First-principles data

| Compound | Symmetry | Theory | Result |
|---|---|---|---|
| FrYCdS3 | Cmcm | r2SCAN+rVV10 | yttrium 4d occupation number per atom 1.8; cadmium 4d occupation number per atom 10; Cd 4d-band center vs. VBM (occupied states) -7.70 eV; sulfur 3p occupation number per atom 5.0; S 3p-band center vs. VBM (occupied states) -1.51 eV |
| HfTi2Ir3 | P4/mmm | r2SCAN meta-GGA | hafnium 5d occupation number per atom 3.0; occupied Hf 5d band center relative to the Fermi level -3.11 eV; titanium 3d occupation number per atom 2.8; occupied Ti 3d band center relative to the Fermi level -3.25 eV; iridium 5d occupation number per atom 7.9; occupied Ir 5d band center relative to the Fermi level -3.80 eV |